* half-Heusler MnPdSb in F-43m: DFT (r2SCAN) average Bader volume per Mn atom 13.6 Å³, average Bader volume per Pd atom 20.5 Å³, average Bader volume per Sb atom 25.6 Å³
* rhombohedral Hf<sub>6</sub>SnC in R-3: DFT (r2SCAN) C-site V<sub>zz</sub> 0.63 ×10²¹ V/m², C-site field-gradient asymmetry parameter 0.00
* tetragonal ScAu<sub>2</sub> in I4/mmm: DFT (r2SCAN) interband ε<sub>2</sub> at 0.5 eV 8.3, interband ε<sub>2</sub> at 0.75 eV 7.2, interband ε<sub>2</sub> at 1 eV 7.6, interband ε<sub>2</sub> at 1.25 eV 11, interband ε<sub>2</sub> at 1.5 eV 13, interband ε<sub>2</sub> at 2 eV 20
* Rb2MgSnCl6 in Fm-3m: r2SCAN+rVV10 number of electrons in occupied 4p states per Rb atom 6.0, occupied Rb 4p band center relative to the valence band maximum -10.21 eV, number of electrons in occupied 5s states per Sn atom 1.9, occupied Sn 5s band center relative to the valence band maximum -4.33 eV, number of electrons in occupied 5p states per Sn atom 1.3, number of electrons in occupied 3p states per Cl atom 5.7